DFT results

Compound & Space group & Case & Method & Remark & Result \\
\hline
I2 K1 Tl1 & #160 & +4.5% [11-20] uniaxial strain & WC & - & minimum optical phonon frequency ω$_{min}$ at the Γ point (imaginary modes negative) 45.83 cm^-1 \\
Ga8 Mg2 Rh1 & #123 & - & r2SCAN meta-GGA & - & optical reflectivity R at 450 nm 77 %; optical reflectivity R at 550 nm 79 %; optical reflectivity R at 633 nm 77 %; optical reflectivity R at 650 nm 77 % \\
V7S8 & C2/m & (20-1) surface & RPBE & - & adsorption energy of atomic nitrogen at the GGA-RPBE level -1.02 eV \\
PdZr/amorphous ZrO$_{2}$ interface & - & - & r2SCAN meta-GGA & a learned potential made the glass; this method failed a lab check: effective work function on HfO₂ & metal gate effective work function 3.813 eV \\
Bi1 In4 P2 Sb1 & #25 & - & revTPSS & - & average volume per atom 31 Å³/atom \\
P-3m1 CaMg2As2(0001) on F-43m GaSb(111)A & - & - & r2SCAN+rVV10 & - & ideal work of separation 1.01 J m-2; minimum interfacial distance 2.57 Å; dipole-induced potential shift at the interface -1.02 eV \\
N5 Ti2 W3 & #5 & - & r2SCAN meta-GGA & - & ρ 12.10 g/cm3; atomization energy per atom 6.77 eV per atom; total DOS at the Fermi energy 0.20 per eV per atom \\
Fe4 Ni1 Pt4 & #139 & - & r2SCAN meta-GGA & - & avg. Bader charge (Fe) 0.60 e; avg. Bader charge (Ni) 0.28 e; avg. Bader charge (Pt) -0.67 e \\
ordered InP$_{0.25}$As$_{0.25}$Sb$_{0.5}$ & #39 & - & r2SCANh & - & theoretical minimum direct energy gap 0.490 eV \\
Bi1 Cu1 S4 Zr1 & #74 & - & r2SCAN+SOC & - & theoretical electronic band gap 0.4 eV \\
ordered YMg$_{0.5}$Zn$_{3.5}$ & #115 & - & r2SCAN meta-GGA & - & optical reflectivity R at 450 nm 47 %; optical reflectivity R at 550 nm 52 %; optical reflectivity R at 633 nm 58 %; optical reflectivity R at 650 nm 59 % \\
Co3 Fe5 & #47 & - & r2SCAN meta-GGA & - & CIELAB lightness L* 77; color coordinate a* 1; CIELAB yellow-blue coordinate b* 1; C*$_{ab}$ 1 \\
C3Se8 & P-1 & at 1 GPa & HISS+SOC & - & theoretical minimum direct energy gap 2.362 eV \\
H5 Pd1 Rb3 & #127 & cadmium substituting for rubidium (CdRb), 4h position, fractional coordinates 0.18, 0.68, 0.5 & r2SCAN with HSE06 band edges & - & (+/-) transition level above the valence band 2.48 eV; (+/-) transition level below the conduction band 1.32 eV \\
SrTa2S5O & Cm & +2% uniaxial strain along [001] & r2SCAN50 & - & theoretical electronic band gap 4.4 eV \\
La1 Mg3 Pd1 & #11 & - & r2SCAN meta-GGA & - & CIELAB lightness L* 84; color coordinate a* 0.00; CIELAB yellow-blue coordinate b* 5; C*$_{ab}$ 5 \\